* Pb2CdSe3 (Immm): r2SCAN (remark: doubtful) effective mass of electrons 0.17 mₑ
* YScV2O8 (I-4m2): r2SCAN mh* (ab plane) 3.3 mₑ, c-axis hole effective mass 6.8 mₑ
* AgInTeSe (Cc): r2SCAN conduction band edge slope dE_c/dT at 300 K with fixed lattice parameters -0.06 meV/K, conduction band edge shift due to zero-point motion in a fixed cell -11 meV, fixed-lattice ΔE_CBM(300 K) -24 meV
* TiGe2O6 (P42/mnm), temperature: 300, grain: 20: Boltzmann equation in r2SCAN directionally averaged lattice thermal conductivity κL at 300 K from the r2SCAN phonon BTE 17.37 W/(m·K), minimum over directions of the lattice thermal conductivity κl at 300 K from r2SCAN Boltzmann transport 15.92 W/(m·K), anisotropy factor κ_lat(max)/κ_lat(min) at T = 300 K from the BTE with the r2SCAN meta-GGA 1.27, mean phonon Γ/ω at 300 K (r2SCAN BTE) 1.66 %, wave-like tunneling fraction of the lattice thermal conductivity at 300 K from the Boltzmann transport equation with r2SCAN 4.32 %, average lattice thermal conductivity at 300 K for a grain size of 20 nm (r2SCAN) 6.9 W/(m·K)
* β-MoTe2, for T = 300 K: r2SCAN+rVV10 3rd-order/2nd-order force ratio in percent for thermal displacements with classical statistics 15, percentage contribution of four-phonon processes to the scattering of heat-carrying phonons 3, 100 × κC/(κP + κC) 1
* Na2MgMn2P2F2 (P-3m1): r2SCAN theoretical density 3.03 g/cm³, formation energy with respect to competing phases 236 meV atom⁻¹, E_coh per atom 3.62 eV atom⁻¹
* FeNiPt2 (I4/mmm): r2SCAN volume scaling exponent of the magnetic moment 0.58, bulk modulus −V(∂P/∂V) 225 GPa
* TiV2O4 (Fd-3m): r2SCAN+U magnitude of the V quadrupole coupling constant 0.104 MHz, highest-frequency V NQR line 0.021 MHz, oxygen electric field gradient (Vzz) 1.80 ×10²¹ V/m², η of the EFG at O 0.05, magnitude of the O quadrupole coupling constant 1.12 MHz, highest-frequency O NQR line 0.335 MHz
* GaRhCl6 (C2): r2SCAN+rVV10 shifted to the HSE06 gap E_onset (direct absorption, α = 1/μm) 3.64 eV, theoretical E_onset − Eg 0.17 eV, E_onset (direct absorption, α = 10/μm) 3.77 eV, α_dir(589 nm) 0.00 per μm, photovoltaic efficiency limit of a 0.5 μm film from direct optical transitions 0.8 %
* BAl4Sb3As2 (R3m): r2SCAN lowest optical phonon frequency at Γ (imaginary shown as negative) 41.35 cm^-1
* Ni (001)–zircon-type YVO4 (100) interface: r2SCAN+rVV10 interface spacing 1.59 Å
* Sc5Rh6Ga (Immm): r2SCAN ρλ figure of merit along the worst transport axis 30.5 ×10⁻¹⁶ Ω m²
* ErAgGe (P-62m): HSE06 intrinsic thermopower at 300 K with a scattering rate proportional to the density of states -17 μV/K, intrinsic thermopower at 600 K with a scattering rate proportional to the density of states -16 μV/K, intrinsic thermopower at 900 K with a scattering rate proportional to the density of states -9 μV/K
* CuAuAl2Te4 (I-4): r2SCAN+rVV10 mean atomic volume 28.3 Å3/atom
* Li3Ba2HgSb4 (P-4m2): r2SCAN+rVV10 electronic DOS at the Fermi energy 0.083 per eV per atom
* In3Se4S (Cm): r2SCAN+rVV10 (remark: the magnetic order is undecided) largest atomic magnetic moment 0.36 Bohr magnetons, saturation magnetization 0.06 T, magnitude of the spin polarization at the Fermi level 95 %, E(lowest non-FM order) − E(FM) 0.0 meV per magnetic atom
* Zr2Ni2Rh4B (I4/mmm): r2SCAN net magnetization 0.04 μB/atom
* Rb4NaPu3O8 (C2/m): r2SCAN+U theoretical band gap with SOC 0.10 eV
* PbCr2I6 (C2/m): r2SCAN+rVV10 lowest optical phonon frequency at Γ (imaginary shown as negative) -64.22 cm^-1
* MgSnP2O8 (C2/m), biaxial ε∥ = -0.5%, (100) plane: r2SCAN E_strain 0.409 meV atom⁻¹, average in-plane stress (σxx + σyy)/2 (tensile > 0) -1.160 GPa
* BaNiCr2O8 (R-3): r2SCAN+U E_hull 31 meV atom⁻¹, theoretical density 4.49 g/cm³
* P63/mmc Zr(0001) on P63/mmc Cr2AlC(0001): r2SCAN+rVV10 interfacial work of separation 4.62 J/m², shortest nearest-neighbor distance across the interface 2.59 Å, interfacial contact potential -0.34 eV
* In2AlAs3 (I-4m2): r2SCAN+rVV10 occupation n_4p per As atom 3.8, As 4p-band center vs. VBM (occupied states) -2.64 eV
* Ca2Co2Rh3B4 (Fmmm): r2SCAN elastic modulus c44 84.9 GPa, elastic modulus c55 101 GPa, elastic modulus c66 85.2 GPa